Calculated properties

## La5RuTe4, (001) film, about 10 Å thick (on the ordered crystal's own axes), with Ir for the outermost Ru
r²SCAN results
calculated energy band gap: 0.0 eV